First-principles data

We ran vdW-DF-cx on Pt3TeSSe4 (space group Cm) and found that its volume of the conventional unit cell is 380.3 Å³ and its number of atoms in the cell is 18.

When Ba2MnCrO6 (space group P4/mmm) is calculated with DFT-PBE (remark: not the ground state), the volume of the conventional unit cell (Z = 1) is 123.4 Å³.

When EuB2 (space group I4/mmm) is calculated with PET-OMat-S (machine-learned potential) (remark: not the ground state), the conventional cell volume (Z = 2) is 107.7 Å³ and the volume per atom is 17.96 Å³.

We ran r2SCAN+SOC on InGa3P3Sb (space group R3m) and found that its cell volume (hexagonal axes) is 568.4 Å³ and its number of atoms in the cell is 24.

We ran optPBE-vdW on Co2NiAl4 (space group R-3m) and found that its unit cell volume (hexagonal axes) is 275.9 Å³ and its number of atoms in the cell is 21.

We ran DFT-PBEsol on Rb2AuF5 (space group P4/mmm) and found that its unit-cell volume is 164.6 Å³ and its number of atoms in the cell is 8.

When Ca4Mg4Co3H19 (space group R3m) is calculated with DFT (r2SCAN), the cell volume (hexagonal axes) is 871.2 Å³ and the number of atoms in the cell is 90.

When zinc blende SiGe is calculated with DFT (r2SCAN), the cell volume V is 171.2 Å³ and the number of atoms in the cell is 8.

We ran r2SCANh on GaScB2N4 (space group I-4m2) and found that its conventional cell volume is 165.4 Å³, its number of formula units Z is 2 and its volume per atom is 10.34 Å³.

We ran DFT (r2SCAN) on Sc3Hf2Ge3 (space group P63/mcm) and found that its cell volume (16 atoms) is 315.5 Å³.

We ran DFT-PBEsol on PdAuPb8 (space group C222) and found that its conventional cell volume (20 atoms) is 550.7 Å³.

When K2Ga2O(BO3)2 (space group P321) is calculated with DFT (r2SCAN), the volume of the unit cell is 554.6 Å³, the number of formula units Z is 3 and the volume per atom is 14.22 Å³.

When SrCaHfTiO6 (space group F-43m) is calculated with SevenNet-l3i5 (machine-learned potential), the unit-cell volume is 519.0 Å³ and the number of formula units Z is 4.

We ran DFT-PBEsol on Cu2GaAlTe4 (space group I-4) and found that its unit cell volume is 429.9 Å³, its number of atoms in the cell is 16 and its volume per atom is 26.87 Å³.

We ran DFT-PBE on Ti3Nb2Mn7 (space group P-3m1) and found that its volume of the unit cell (12 atoms) is 161.6 Å³.

When CsTlFe2Br8 (space group P-1) is calculated with r2SCAN+U+rVV10, the conventional cell volume is 442.0 Å³ and the number of formula units Z is 1.

When KLaTe2 (space group R-3m) is calculated with HSE06+D3, the volume of the conventional unit cell (hexagonal axes) is 437.2 Å³, the number of atoms in the cell is 12 and the volume per atom is 36.43 Å³.

We ran AM05 on Cs2Na2ZrS3Se (space group P1) and found that its cell volume V is 348.1 Å³, its number of formula units Z is 1 and its volume per atom is 38.67 Å³.

When Hg4Zn2Se2STe3 (space group Pm) is calculated with DFT-PBEsol, the conventional cell volume (Z = 1) is 345.3 Å³.

We ran DFT (r2SCAN) on BaMg4In2 (space group R-3m) and found that its unit cell volume (hexagonal axes, 21 atoms) is 591.6 Å³.

When Ti4NO (space group I41md) is calculated with DFT-PBEsol, the conventional cell volume is 287.5 Å³ and the number of formula units Z is 4.

We ran PET-OMat-S (machine-learned potential) on RhSi (space group C2/m) and found that its volume of the unit cell is 106.3 Å³ and its number of atoms in the cell is 8.

When NbW4Mo5 (space group P4/mmm) is calculated with DFT-PBEsol, the unit cell volume is 156.6 Å³ and the number of formula units Z is 1.

When Ti2Nb7O9 (space group P4/mmm) is calculated with r2SCAN+U, the unit cell volume (Z = 1) is 220.1 Å³.

We ran PBE+D3 on kesterite Cu2ZnGeS4 and found that its volume of the unit cell (Z = 2) is 293.8 Å³ and its volume per atom is 18.36 Å³.

When Cs2Pb2Cl3I3 (space group P-4m2) is calculated with PET-OMAD-S (machine-learned potential), the unit cell volume is 423.6 Å³ and the number of formula units Z is 1.

We ran PET-OMat-S (machine-learned potential) on HfPd2Cu (space group P4/mmm) and found that its volume of the unit cell is 63.87 Å³, its number of atoms in the cell is 4 and its volume per atom is 15.97 Å³.

We ran DFT (LDA) on perovskite BaSnO3 and found that its unit cell volume is 68.91 Å³ and its number of formula units Z is 1.

When NaSr2TeO6 (space group P21/c) is calculated with DFT (r2SCAN), the unit cell volume (Z = 2) is 279.4 Å³ and the volume per atom is 13.97 Å³.

We ran DFT (r2SCAN) on Li2PdPb (space group F-43m) and found that its cell volume V (16 atoms) is 271.0 Å³ and its volume per atom is 16.94 Å³.

We ran DFT-PBEsol on Cu3PtCo4O8 (space group R-3m) and found that its unit cell volume (hexagonal axes, 48 atoms) is 468.7 Å³.

When Tl2IrBr5 (space group P4/mmm) is calculated with MACE-MPA-0 (machine-learned potential), the conventional cell volume is 282.6 Å³ and the number of formula units Z is 1.